First-principles data

AgBS3 in Cc was studied in r2SCAN meta-GGA, where its volume of the conventional unit cell equals 367.4 Å³ and its number of formula units Z equals 4.
Within r2SCAN+rVV10, SbGa₅N₅As in No. 156 is found to have a volume of the conventional unit cell of 162.5 Å³, a number of formula units Z of 1 and a volume per atom of 13.54 Å³.
Within DFT (PBEsol), zirconium nickel arsenide (Zr₃Ni₄As₄) in No. 6 is found to have a unit-cell volume (Z = 1) of 173.4 Å³ and a volume per atom of 15.76 Å³.
Within DFT (PBE), Lu2RuZn in Fm-3m is found to have a unit cell volume of 315.4 Å³ and a number of formula units Z of 4.